First-principles data

HfPd₂Au (No. 139) by PET-OMat-S (machine-learned potential) => cell volume (Z = 2) 134.3 Å³